Computed values

(010) ZrCuSn surface in Pnma by the study of a molecule's splitting in DFT (r²SCAN, on a path from the gas that only a learned potential relaxed) (remark: on (010)) → barrier to splitting gaseous H2 in r2SCAN 0 eV
Y3BBr3 in I4132, (100) surface by r²SCAN (remark: on (100), with the saddle 0.07 eV below the gas) → barrier to splitting gaseous H2 in r2SCAN 0 eV